crystal; space group; theory; result
AgRu3; I4/mmm, No. 139; r2SCAN; "conventional cell volume 114.2 Å³; number of atoms in the cell 8"
Ag2HgSiSeTe3; Cm; HSE06; "conventional cell volume 484.1 Å³; number of atoms in the cell 16; volume per atom 30.25 Å³"